Computed values

Task: estimate the MACE-MPA-0 (machine-learned potential) result for tetragonal Au1 Nb2 (space group P4/nmm, #129).
Answer: conventional cell volume 107.9 Å³, number of formula units Z 2 and volume per atom 17.99 Å³

Task: estimate the PET-MAD-S 1.6 (machine-learned potential) result for monoclinic As3 P2 Sb1 Sc3 Ti3 (space group Cm, #8).
Answer: volume of the conventional unit cell (24 atoms) 455.3 Å³